First-principles data

CsRb2CdH5 [I4/mcm], Ba on Cs's site, in equilibrium with the phases into which the crystal would decompose; r²SCAN with HSE06 band edges; E_form (EF at midgap): 0.30 eV
ordered Sn0.5Ge0.5Te [R3m, no. 160], substitutional Ga on the Ge site, growth conditions giving the lowest defect formation energy; r²SCAN+rVV10 with HSE06 band edges; E_form (EF at midgap): 0.40 eV
ordered Hg0.25Cd0.75Te [P-4m2, no. 115], substitutional Li on the Cd site, defect at 1d (0, 0, 0.5), synthesis conditions under which it forms most readily; r²SCAN+rVV10 with HSE06 band edges; E_form (EF at midgap): 0.23 eV
BaCa2Si3O9 [P-1], La on Ca's site, site 2i at 0.27 0.22 0.49, in the growth that favours it most; r²SCAN with HSE06 band edges (remark: further charges may be stable); E_form (EF at midgap): -0.76 eV
Ga2Te3 [Cc, no. 9], substitutional Sm on the Ga site, 4a site at x = 0, y = 0.09, z = 0, growth conditions giving the lowest defect formation energy; r²SCAN+rVV10 with HSE06 band edges; E_form (EF at midgap): 1.63 eV
Ga4HgSb4Te [R3m, no. 160], substitutional Si on the Ga site, 3a site at x = 0, y = 0, z = 0.4, growth conditions giving the lowest defect formation energy; r²SCAN+rVV10 with HSE06 band edges; E_form (EF at midgap): 0.61 eV
AuBaLaSe2Te [Cmcm, no. 63], substitutional F on the Te site, growth conditions giving the lowest defect formation energy; r²SCAN+rVV10 with HSE06 band edges; E_form (EF at midgap): 1.72 eV
half-Heusler RuSbV, H interstitial, growth conditions giving the lowest defect formation energy; r²SCAN with HSE06 band edges (remark: further charges may be stable); E_form (EF at midgap): 1.26 eV
Ge7Si25 [P1], As on Ge's site, site 1a at 1.0 0.99 0.25, in the growth that favours it most; r²SCAN with HSE06 band edges; E_form (EF at midgap): 0.40 eV
AgIn3P2Se2 [P-4m2, no. 115], antisite Ag on the In sublattice, defect at 1d (0, 0, 0.5), synthesis conditions under which it forms most readily; r²SCAN+rVV10 with HSE06 band edges (remark: further charges may be stable); E_form (EF at midgap): 1.72 eV
SnSiSe3 [P21/c], Al on Si's site, in the growth that favours it most; r²SCAN+rVV10 with HSE06 band edges (remark: further charges may be stable); E_form (EF at midgap): -0.26 eV
RhPSe [P213], Cl on Se's site, in the growth that favours it most; r²SCAN with HSE06 band edges (remark: further charges may be stable); E_form (EF at midgap): 1.31 eV
AgCuZnSnSe4 [I-4], Zn vacancy, in the growth that favours it most; r²SCAN+rVV10 with HSE06 band edges (remark: further charges may be stable); E_form (EF at midgap): 1.06 eV
chalcopyrite CdP2Si, antisite P on the Cd sublattice, growth conditions giving the lowest defect formation energy; r²SCAN with HSE06 band edges; E_form (EF at midgap): 2.13 eV
zinc-blende SeZn, substitutional N on the Se site, growth conditions giving the lowest defect formation energy; r²SCAN with HSE06 band edges; E_form (EF at midgap): 1.70 eV
Ag2InGaTe4 [I-4], In vacancy, in the growth that favours it most; r²SCAN+rVV10 with HSE06 band edges (remark: further charges may be stable); E_form (EF at midgap): 1.56 eV
ordered In0.5Al0.5N [I-42d, no. 122], vacancy on the N sublattice, host decomposition products as atomic reservoirs; r²SCAN with HSE06 band edges (remark: further charges may be stable); E_form (EF at midgap): 1.73 eV
Ge2SeS [Pmc21], Se on S's site, in the growth that favours it most; r²SCAN+rVV10 with HSE06 band edges; E_form (EF at midgap): 0.07 eV
AgAl2CuTe4 [I-4, no. 82], Te self-interstitial, growth conditions giving the lowest defect formation energy; r²SCAN+rVV10 with HSE06 band edges (remark: further charges may be stable); E_form (EF at midgap): 2.09 eV
Ca2(C2O4)Cl2·2H2O [C2/m], C vacancy, in equilibrium with the phases into which the crystal would decompose; r²SCAN with HSE06 band edges (remark: further charges may be stable); E_form (EF at midgap): 3.42 eV
AsRuSe [P2_1, no. 4], substitutional Cl on the Se site, 2a site at x = 0.35, y = 0.88, z = 0.88, growth conditions giving the lowest defect formation energy; r²SCAN with HSE06 band edges (remark: further charges may be stable); E_form (EF at midgap): 0.96 eV
bixbyite Dy2O3, O self-interstitial, growth conditions giving the lowest defect formation energy; r²SCAN with HSE06 band edges; E_form (EF at midgap): 0.20 eV
Ga4SiO8 [C2/m], F on O's site, site 4i at 0.15 0 0.21, in the growth that favours it most; r²SCAN with HSE06 band edges; E_form (EF at midgap): -0.39 eV
AsO5Sb [P2_12_12_1, no. 19], Sb self-interstitial, growth conditions giving the lowest defect formation energy; r²SCAN with HSE06 band edges (remark: further charges may be stable); E_form (EF at midgap): 0.92 eV
N3ScW [P2_1/m, no. 11], antisite W on the N sublattice, Wyckoff 2e, x = 0.78, y = 0.25, z = 0.76, equilibrated with the competing phases the compound would decompose into; r²SCAN with HSE06 band edges (remark: further charges may be stable); E_form (EF at midgap): 6.18 eV
Zn2VN3 [Cmc21], Ho on Zn's site, in equilibrium with the phases into which the crystal would decompose; r²SCAN with HSE06 band edges (remark: further charges may be stable); E_form (EF at midgap): 0.12 eV
type-II clathrate Ge, H interstitial, growth conditions giving the lowest defect formation energy; r²SCAN with HSE06 band edges (remark: further charges may be stable); E_form (EF at midgap): 1.66 eV
Cd2ZnS3 [Imm2], F on S's site, site 2b at 0 0.5 0.72, in the growth that favours it most; r²SCAN with HSE06 band edges (remark: further charges may be stable); E_form (EF at midgap): 0.50 eV
ordered CdSn0.5Si0.5As2 [I-4, no. 82], antisite Sn on the Si sublattice, growth conditions giving the lowest defect formation energy; r²SCAN+rVV10 with HSE06 band edges; E_form (EF at midgap): 0.14 eV
SrSbS2F [P-1], S on F's site, site 2i at 0.0 0.25 1.0, in the growth that favours it most; r²SCAN+rVV10 with HSE06 band edges (remark: further charges may be stable); E_form (EF at midgap): 2.21 eV
bytízite (Cu3SbSe3), H interstitial, growth conditions giving the lowest defect formation energy; r²SCAN with HSE06 band edges; E_form (EF at midgap): 1.54 eV
half-Heusler BiDyNi, substitutional Sb on the Bi site, growth conditions giving the lowest defect formation energy; r²SCAN with HSE06 band edges; E_form (EF at midgap): 0.01 eV